r²SCAN run on orthorhombic La2MgCo4 (Cmmm, no. 65) (remark: the magnetic order is undecided) finished: net magnetization = 0.9 Bohr magnetons per atom
r²SCAN run on rhombohedral Mg2InCr3S8 (R-3m, no. 166) finished: energy offset ΔE to the next same-spin valence band = 0.00 eV
r²SCAN run on Sc3PtGa3Ge2 (P-62m) finished: Bader partial charge averaged over Sc sites = 1.51 e, Bader partial charge averaged over Pt sites = -1.76 e, Bader partial charge averaged over Ga sites = 0.08 e, Bader partial charge averaged over Ge sites = -1.50 e
GGA-PBEsol run on tetragonal Nb5Co (P4/mmm, no. 123) finished: density of states N(E) averaged over approximately E_F ± 0.4 eV = 1.101 states/eV per atom, ω_max(Γ) of the simulation cell = 239.7 cm-1
r²SCAN+rVV10 run on orthorhombic InSn2Bi (Pmmn, no. 59) finished: ρ = 6.37 g/cm^3, E_hull (compound itself excluded from the hull) = 42 meV atom⁻¹, cohesive energy E_c = 3.01 eV per atom, density of states at the Fermi energy = 0.07 per eV per atom
r²SCAN+rVV10 run on tetragonal ZnIn2SnAs4 (I-42m, no. 121) finished: formation energy = -0.3 eV per atom
r²SCAN + SOC run on tetragonal ordered In0.5Al0.5Sb (P-4m2, no. 115), n-type carriers (remark: The undoped crystal's own electrons and holes change the coefficient by 10 μV/K or more up to 10¹⁸ per cm³ at 900 K, and the second set's often at heavier doping and lower temperature too. Those values hang on the gap, and on giving electrons and holes the same relaxation time. r2SCAN usually makes a gap too narrow. HSE06 gives these bands a gap of 1.02 eV) finished: maximum power factor per unit relaxation time (PF/τ) at 300 K = 12 ×10¹⁰ W/(m K² s), maximum power factor per unit relaxation time (PF/τ) at 600 K = 47 ×10¹⁰ W/(m K² s), maximum power factor per unit relaxation time (PF/τ) at 900 K = 96 ×10¹⁰ W/(m K² s)
r²SCAN run on orthorhombic YCuZn3 (Cmcm, no. 63) finished: real part ε_1 of the complex permittivity for 633 nm light = -13, dielectric loss factor ε″ at 633 nm wavelength = 6.9
r²SCAN run on YAgSe2 (P-421m) finished: elastic modulus c11 = 92.1 GPa, elastic modulus c12 = 45.2 GPa, elastic modulus c13 = 43.2 GPa, elastic modulus c33 = 81.8 GPa, elastic modulus c44 = 28.9 GPa, elastic modulus c66 = 42.1 GPa
r²SCAN with independent particles and HSE06's gap, at 589 nm run on 4H-GaN (P63mc) finished: refractive-index anisotropy Δn at 589 nm (when below the direct energy gap) = 0.016, n at 589 nm (for ħω < direct E_g) = 2.30
r²SCAN run on triclinic GaPS2Se2 (P1, no. 1) finished: lowest optical phonon frequency at Γ (imaginary shown as negative) = 72.46 cm-1, ε_∞ (isotropic average) = 5.771, mean long-wavelength refractive index = 2.402
PBEsol against the same mixture relaxed again run on Gd3AlO6 (Cmc21), compare: mixture finished: PBEsol energy relative to the mixture of competing phases = 24 meV atom⁻¹